At the r2SCAN meta-GGA level, Ti3Nb3Ir2 in Pmm2 shows a unit-cell volume (Z = 1) of 130.4 Å³.
According to r2SCAN+rVV10, luzonite-type InGa3As4 has a unit-cell volume of 190.8 Å³ and a number of formula units Z of 1.
According to r2SCAN meta-GGA, PbS (lead sulfide) in P63/mmc has a unit-cell volume (4 atoms) of 108.0 Å³.
At the revPBE level, CdZnSe2 in P-4m2 shows a unit-cell volume of 108.8 Å³, a number of atoms in the cell of 4 and a volume per atom of 27.21 Å³.
At the r2SCAN meta-GGA level, HfTi2Al in I4/mmm shows a unit-cell volume (8 atoms) of 143.4 Å³.
According to r2SCAN meta-GGA, Bi4MgO8 in P1 has a unit-cell volume (Z = 1) of 202.5 Å³.
According to DFT (PBEsol), MgCdTeSe in I212121 has a unit-cell volume of 485.1 Å³, a number of formula units Z of 4 and a volume per atom of 30.32 Å³.
At the DFT (PBEsol) level, Ga2Al2As3Sb in C2 shows a unit-cell volume of 387.9 Å³ and a number of formula units Z of 2.
At the r2SCAN meta-GGA level, CdMoF6 in R-3 shows a unit-cell volume (hexagonal axes, Z = 3) of 353.9 Å³ and a volume per atom of 14.75 Å³.
According to PET-MAD-S 1.6 (machine-learned potential), MgHgSi2Sb4 in I-4 has a unit-cell volume of 483.3 Å³ and a number of atoms in the cell of 16.
According to TPSSh, LiH (lithium hydride) in R3m has a unit-cell volume (hexagonal axes, 12 atoms) of 93.22 Å³ and a volume per atom of 7.769 Å³.
According to DFT-LDA, Sn4TaGe3 in P3m1 has a unit-cell volume (8 atoms) of 229.0 Å³ and a volume per atom of 28.62 Å³.